Calculated properties

Compound  Symmetry  Functional  Result
SnS2  R-3m  r²SCAN+rVV10  electron density of states mass 0.93 m_e; effective density of conduction states at 300 K 2.3e+19 per cm³; distance to the next conduction band 3.38 eV; hole mass 0.96 m_e; hole density of states mass 4.4 m_e; effective density of valence states at 300 K 2.4e+20 per cm³
Rb2HoYO4  P-3m1, trigonal  r2SCAN meta-GGA  electron density of states mass 1.4 m_e; effective density of conduction states at 300 K 4.2e+19 per cm³; distance to the next conduction band 0.53 eV; hole mass 3.6 m_e; hole density of states mass 6.9 m_e; effective density of valence states at 300 K 4.6e+20 per cm³
NaNpGeO5  C2/c, monoclinic  r2SCAN meta-GGA  electron density of states mass 15 m_e; effective density of conduction states at 300 K 1.4e+21 per cm³; distance to the next conduction band of its spin 0.05 eV; hole mass 15 m_e; hole density of states mass 18 m_e; effective density of valence states at 300 K 1.9e+21 per cm³
Ba2Pb2Cu2TaO8Cl  P4/mmm, tetragonal  r2SCAN meta-GGA  electron density of states mass 1.7 m_e; effective density of conduction states at 300 K 5.3e+19 per cm³; distance to the next conduction band of its spin 0.03 eV; hole mass 0.76 m_e; hole density of states mass 3.0 m_e; effective density of valence states at 300 K 1.3e+20 per cm³
InS  Pnnm  r2SCAN meta-GGA  electron density of states mass 0.69 m_e; effective density of conduction states at 300 K 1.4e+19 per cm³; distance to the next conduction band 0.48 eV; hole mass 0.62 m_e; hole density of states mass 1.1 m_e; effective density of valence states at 300 K 2.7e+19 per cm³
K3PmSb2Te6  C2/m, monoclinic  r²SCAN+rVV10  electron density of states mass 1.0 m_e; effective density of conduction states at 300 K 2.6e+19 per cm³; distance to the next conduction band 0.27 eV; hole mass 0.69 m_e; hole density of states mass 3.6 m_e; effective density of valence states at 300 K 1.7e+20 per cm³
LiHfF5  C2/c, monoclinic  r2SCAN meta-GGA  electron density of states mass 14 m_e; effective density of conduction states at 300 K 1.3e+21 per cm³; distance to the next conduction band 0.04 eV; hole mass 14 m_e; hole density of states mass 12 m_e; effective density of valence states at 300 K 1e+21 per cm³
Cs2PuI4Br2  C2/m, monoclinic  r²SCAN+rVV10  electron density of states mass 10 m_e; effective density of conduction states at 300 K 8e+20 per cm³; distance to the next conduction band of its spin 0.10 eV; hole mass 2.6 m_e; hole density of states mass 6.7 m_e; effective density of valence states at 300 K 4.3e+20 per cm³
LiNiPaS3  P21/m, monoclinic  r2SCAN meta-GGA  electron density of states mass 16 m_e; effective density of conduction states at 300 K 1.6e+21 per cm³; distance to the next conduction band 0.00 eV; hole mass 1.8 m_e; hole density of states mass 2.1 m_e; effective density of valence states at 300 K 7.4e+19 per cm³
MgSc2Se4  I-42d  r2SCAN meta-GGA  electron density of states mass 2.3 m_e; effective density of conduction states at 300 K 8.5e+19 per cm³; distance to the next conduction band 0.11 eV; hole mass 0.52 m_e; hole density of states mass 0.52 m_e; effective density of valence states at 300 K 9.4e+18 per cm³
Ba3Sn2MoO9  C2/m  r²SCAN+U  electron density of states mass 5.3 m_e; effective density of conduction states at 300 K 3.1e+20 per cm³; distance to the next conduction band of its spin 0.57 eV; hole mass 5.1 m_e; hole density of states mass 3.9 m_e; effective density of valence states at 300 K 2e+20 per cm³
Nd3SbO7  Cmcm  r2SCAN meta-GGA  electron density of states mass 0.55 m_e; effective density of conduction states at 300 K 1e+19 per cm³; distance to the next conduction band 1.11 eV; hole mass 1.9 m_e; hole density of states mass 2.3 m_e; effective density of valence states at 300 K 9e+19 per cm³
Pd2US4  I41/a  r2SCAN meta-GGA  electron density of states mass 18 m_e; effective density of conduction states at 300 K 2e+21 per cm³; distance to the next conduction band of its spin 0.00 eV; distance to the conduction bottom of the other spin 0.02 eV; hole mass 14 m_e; hole density of states mass 10 m_e
CaCuGe2O6  P21/c, monoclinic  r2SCAN meta-GGA  electron density of states mass 17 m_e; effective density of conduction states at 300 K 1.7e+21 per cm³; distance to the next conduction band of its spin 0.00 eV; hole mass 19 m_e; hole density of states mass 10 m_e; effective density of valence states at 300 K 8.4e+20 per cm³
MnGeTeO6  P312, trigonal  r²SCAN+U  electron density of states mass 0.37 m_e; effective density of conduction states at 300 K 5.7e+18 per cm³; distance to the next conduction band of its spin 1.36 eV; hole mass 13 m_e; hole density of states mass 15 m_e; effective density of valence states at 300 K 1.4e+21 per cm³
NaMnMoF6  P-31c, trigonal  r²SCAN+U  electron density of states mass 0.36 m_e; effective density of conduction states at 300 K 5.5e+18 per cm³; distance to the next conduction band of its spin 1.15 eV; distance to the conduction bottom of the other spin 0.53 eV; hole mass 38 m_e; hole density of states mass 18 m_e